First-principles data

1. MgGeP2 (magnesium germanium phosphide) (I-42d): r²SCAN with spin-orbit coupling band gap with spin-orbit coupling in r2SCAN 1.70 eV [experiment: MgGeP2 (sphalerite, F-43m): band gap = 2.0 eV]